- SnV<sub>4</sub>N<sub>2</sub>O (P-6m2, #187), on the lattice of Ti4SnN2O: PBEsol+DMFT Sommerfeld constant 34.328 mJ/(mol K²)
- ZnIr<sub>3</sub>Np<sub>2</sub> (R-3m, #166): DFT (r2SCAN) energy above the ground-state hull 0.0 meV/atom, crystal binding energy relative to isolated atoms 5.96 eV per atom, density of states at the Fermi level 0.78 per eV per atom, γ<sub>band</sub> 11.04 mJ/(mol K²), mass per unit volume 17.27 g/cm³, spin-orbit-corrected formation energy per atom -0.694 eV per atom
- BaAg2S2 (P-3m1): DFT-PBEsol min. optical phonon freq. at Γ (imag. as negative) 54.25 cm^-1, orientation-averaged linear thermal expansion coefficient α<sub>L</sub>(300 K) 19.97 ppm/°C, basal-plane linear expansion coefficient α<sub>⊥</sub> at 300 K 22.02 ppm/°C, α<sub>c</sub> at 300 K 15.88 ppm/°C, Grüneisen parameter at 300 K 2.142, heat capacity C<sub>p</sub> at 300 K 124.10 J/(mol K)
- Pd<sub>4</sub>Sc<sub>2</sub>GeSi (Amm2, #38): DFT (r2SCAN) energy above the ground-state hull 39 meV/atom, crystal binding energy relative to isolated atoms 5.02 eV per atom, density of states at the Fermi level 0.39 per eV per atom, γ<sub>band</sub> 7.36 mJ/(mol K²), mass per unit volume 7.88 g/cm³
- NbZrAs<sub>2</sub> (P-6m2, #187): PBEsol+DMFT Sommerfeld constant 6.588 mJ/(mol K²)
- BeCdSn2P4 (I-4): DFT (r2SCAN) C<sub>V</sub> at 50 K 45.6 J/(mol K), C<sub>V</sub> at 100 K 91.2 J/(mol K), C<sub>V</sub> at 200 K 149.6 J/(mol K), C<sub>V</sub> at 298 K 172.8 J/(mol K), C<sub>V</sub> at 600 K 192.0 J/(mol K), C<sub>V</sub> at 1000 K 196.8 J/(mol K)
- IrKGe (P4/nmm, #129): DFT (r2SCAN) energy above the ground-state hull 0.0 meV/atom, crystal binding energy relative to isolated atoms 4.33 eV per atom, density of states at the Fermi level 0.14 per eV per atom, γ<sub>band</sub> 0.99 mJ/(mol K²), mass per unit volume 6.99 g/cm³, spin-orbit-corrected formation energy per atom -0.352 eV per atom
- ZrHfP<sub>2</sub>S<sub>2</sub> (Imm2, #44): DFT (r2SCAN) energy above the ground-state hull 0.0 meV/atom, crystal binding energy relative to isolated atoms 5.57 eV per atom, density of states at the Fermi level 0.16 per eV per atom, γ<sub>band</sub> 2.22 mJ/(mol K²), mass per unit volume 6.12 g/cm³, spin-orbit-corrected formation energy per atom -1.448 eV per atom